Simulation summary

Q: What does r2SCAN meta-GGA give for MoNb6Au [Amm2]?
A: The unit cell volume is 281.0 Å³, the number of formula units Z is 2 and the volume per atom is 17.56 Å³.

Q: What does vdW-DF2 give for Pt1 S3 Se1 Sn1 [Pm, monoclinic]?
A: The unit-cell volume is 144.9 Å³ and the number of atoms in the cell is 6.

Q: What does PET-MAD-S 1.6 (machine-learned potential) give for F6 Ga1 Sn1 Tl1 [P3, trigonal]?
A: The cell volume V (Z = 1) is 149.3 Å³.

Q: What does PET-OMAD-S (machine-learned potential) give for Ag2 Ba1 Se2 Si1 Te2 [Fmm2, orthorhombic]?
A: The volume of the unit cell is 897.4 Å³ and the number of formula units Z is 4.

Q: What does WC give for Ba1 O6 Sn1 Ti2 [Amm2, orthorhombic]?
A: The unit cell volume is 256.8 Å³ and the number of formula units Z is 2.

Q: What does PET-OMAD-S (machine-learned potential) give for Al1 In1 N1 Sb1 [P3m1, trigonal]?
A: The cell volume (Z = 1) is 85.57 Å³.

Q: What does MACE-MPA-0 (machine-learned potential) give for O6 Pb3 Sn1 [R-3, rhombohedral]?
A: The volume of the unit cell (hexagonal axes, 30 atoms) is 452.1 Å³.

Q: What does r²SCAN+rVV10 give for KNi2BiTe [I4mm]?
A: The cell volume V is 237.6 Å³ and the number of formula units Z is 2.

Q: What does HSE06 hybrid DFT give for tellurite (TeO2)?
A: The unit cell volume (24 atoms) is 398.4 Å³.

Task: estimate the r2SCAN meta-GGA result for Ge1 O4 Ti1 [Cmmm, orthorhombic].
Answer: volume of the unit cell (Z = 2) 118.6 Å³

Task: estimate the GGA-PBEsol result for Cr3 V1 [Fm-3m, cubic].
Answer: volume of the conventional unit cell 183.9 Å³ and number of atoms in the cell 16

Task: estimate the r2SCAN meta-GGA result for C5 Ta2 Zr4 [P-3m1, trigonal].
Answer: conventional cell volume (Z = 1) 147.0 Å³ and volume per atom 13.36 Å³

Q: What does MACE-MPA-0 (machine-learned potential) give for Al6 Cu1 Ni1 Pt2 [P3m1, trigonal]?
A: The unit-cell volume is 152.4 Å³, the number of formula units Z is 1 and the volume per atom is 15.24 Å³.

Q: What does GGA-PBEsol give for marcasite-type RuN2?
A: The unit cell volume (Z = 2) is 52.74 Å³.

Q: What does r2SCAN meta-GGA give for Au2 Pd3 Sr1 [P6/mmm, hexagonal]?
A: The conventional cell volume is 118.0 Å³ and the number of atoms in the cell is 6.

Q: What does vdW-DF2 give for Cd1 Mg1 Se3 Zn1 [P1, triclinic]?
A: The unit cell volume (12 atoms) is 341.1 Å³.

Q: What does r²SCAN+SOC give for Cs2 Mg1 Pb1 Se4 [I-42m, tetragonal]?
A: The unit cell volume (16 atoms) is 545.5 Å³.

Task: estimate the HSE06 hybrid DFT result for Mg1 O3 Sn1 [Cmcm, orthorhombic].
Answer: cell volume 215.7 Å³, number of atoms in the cell 20 and volume per atom 10.78 Å³

Task: estimate the r²SCAN+rVV10 result for Nb5Te2 [I4/mmm].
Answer: unit cell volume (14 atoms) 296.2 Å³

Q: What does optB88-vdW give for scheelite-type YVO4 [I41/a]?
A: The volume of the conventional unit cell (24 atoms) is 287.6 Å³.

Q: What does GGA-PBEsol give for Sn1 Zr2 [P4/nmm, tetragonal]?
A: The cell volume is 132.6 Å³, the number of atoms in the cell is 6 and the volume per atom is 22.10 Å³.

Q: What does AM05 give for In2 La1 [Fd-3m, cubic]?
A: The volume of the unit cell (Z = 8) is 632.1 Å³.

Q: What does GGA-PBEsol give for Cd1 O4 Zn3 [Amm2, orthorhombic]?
A: The unit cell volume is 215.3 Å³ and the number of formula units Z is 2.

Q: What does PET-OMat-S (machine-learned potential) give for wurtzite CdTe?
A: The unit-cell volume (Z = 2) is 145.5 Å³ and the volume per atom is 36.37 Å³.

Task: estimate the r2SCAN meta-GGA result for NbNiZn2 [P4/mmm].
Answer: unit cell volume (4 atoms) 54.92 Å³

Q: What does DFT-LDA give for Bi3 Ge1 Sb1 Se7 [P3m1, trigonal]?
A: The unit cell volume is 309.6 Å³, the number of formula units Z is 1 and the volume per atom is 25.80 Å³.

Task: estimate the r2SCAN meta-GGA result for Mg1 N4 Ta2 [Cmcm, orthorhombic].
Answer: conventional cell volume 310.8 Å³ and number of atoms in the cell 28

Q: What does MACE-MPA-0 (machine-learned potential) give for Hg1 Se1 [Cmc2_1, orthorhombic]?
A: The conventional cell volume (Z = 4) is 248.6 Å³.

Q: What does SevenNet-0 (machine-learned potential) give for Bi2 Cs2 K2 Zn1 [R-3m, rhombohedral]?
A: The unit cell volume (hexagonal axes, 21 atoms) is 1119 Å³ and the volume per atom is 53.28 Å³.

Task: estimate the SCAN+rVV10 result for Al1 As2 Ga3 Sb2 [Pmm2, orthorhombic].
Answer: conventional cell volume (8 atoms) 204.7 Å³

Q: What does GGA-PBEsol give for Cd3 O8 Zn5 [Pm, monoclinic]?
A: The unit-cell volume is 213.9 Å³ and the number of atoms in the cell is 16.

Q: What does r²SCAN+SOC give for As1 Cs4 Na2 P1 [P-6m2, hexagonal]?
A: The cell volume V is 318.7 Å³ and the number of formula units Z is 1.